Calculated properties

With r2SCAN meta-GGA, we obtain for Ba2LaTaO6 (No. 148) a lowest optical phonon at the zone centre (negative if imaginary) of 29.82 cm⁻¹, a mean electronic relative permittivity of 4.311, a long-wavelength refractive index (mean over directions) of 2.076 and a birefringence (extraordinary less ordinary index) of -0.026.
With r2SCAN+rVV10, we obtain for La3ZnO (Imma) a colour CIELAB (L*) of 84, a colour CIELAB (a*) of -4, a colour CIELAB (b*) of 4 and a colour CIELAB (C*) of 6.